Simulation summary

[r2SCAN+rVV10] Rb2S5 (P212121), (011) surface, ending in Rb (out of Rb2S2) over half a plane of S, RbS2 (out of Rb2S2) and S: filled surface states above valence top = 0.46 eV, empty surface states below conduction bottom = 0.34 eV, tensile surface stress averaged over directions = 0.0 N/m
[HSE06 with spin–orbit coupling] tetragonal Rb2PdI2Br4 (#139): undoped conductivity over relaxation time (a, 600 K) = 0.00047 ×10¹⁸ per Ω m s, undoped conductivity over relaxation time (a, 900 K) = 0.013 ×10¹⁸ per Ω m s, undoped conductivity over relaxation time (c, 600 K) = 0.0057 ×10¹⁸ per Ω m s, undoped conductivity over relaxation time (c, 900 K) = 0.19 ×10¹⁸ per Ω m s
[r²SCAN] alpha-diniobium carbide (#62), neutral V_Nb center, Wyckoff position 4c at (0.2, 0.25, 0.73), Nb-rich limit: unrelaxed formation energy = 5.26 eV, change of net moment = 0.0 μB
[r2SCAN with HSE06 band edges] tetragonal GaAlP2 (#115), O_P center, at the allowed chemical potentials that minimize its formation energy: formation energy with Fermi level at valence band top (charge +1) = 1.34 eV, formation energy with Fermi level at valence band top (charge -1) = 4.35 eV, formation energy with Fermi level at valence band top (charge -2) = 7.16 eV
[r²SCAN] rhombohedral Y5S4 (#166): width of hyperbolic range = 0.00 eV, mean interband ε2 from 800 to 2500 nm = 35
[GW (G0W0@HSE06)] orthorhombic Mg2CdZnTe4 (#25), shear strain of +1.12% between the [010] and [100] directions: calculated smallest direct gap = 2.857 eV
[r²SCAN] tetragonal Fe4RhPd4 (#139): magnetisation = 1.42 T, spin polarisation at Fermi level = -46 %
[r2SCAN+rVV10] orthorhombic C7H4FeN2O6 (#33): energy above hull = 198 meV/atom, cohesive energy = 5.37 eV/atom, density = 2.04 g/cm³
[r²SCAN] HfTiMnIn (P4mm): plasma frequency = 3.66 eV, rms Fermi velocity = 4.14 ×10⁵ m/s, resistivity times mean free path = 16.1 ×10⁻¹⁶ Ω m², lowest plasma frequency = 1.56 eV, highest plasma frequency = 4.34 eV, resistivity times mean free path along best axis = 11.6 ×10⁻¹⁶ Ω m²
[r²SCAN] Au2O2(SO4) (Pc): bulk modulus = 46 GPa
[r2SCAN with spin–orbit coupling] cubic W3Fe3C (#227): orbital moments (spins along a, W) = 0.014 μB
[r2SCAN+SOC] monoclinic Ta6Ru5Rh(110) (#12), slab thickness = 8.1 Å (remark: doubtful: it includes the strain energy of another functional's geometry): surface energy = 3.2 J/m²
[r2SCAN+rVV10] a-SiCaZnZrOx (Si:Ca:Zn:Zr = 63:14:12:11) (remark: a learned potential made the glass): density = 2.98 g/cm³
[r²SCAN] orthorhombic KBeP3O9 (#19), at T = 300 K: frequency below which heat is carried in 100 nm grains (90%) = 531 cm-1
[r²SCAN] orthorhombic YSc2Ni4Ge4 (#71): reflectance (450 nm) = 49 %, reflectance (550 nm) = 48 %, reflectance (633 nm) = 50 %, reflectance (650 nm) = 50 %
[r²SCAN] monoclinic FeRh2Ir (#8): nearest neighbours (Fe–Rh) = 2.63 Å, nearest neighbours (Fe–Ir) = 2.65 Å, nearest neighbours (Rh–Ir) = 2.66 Å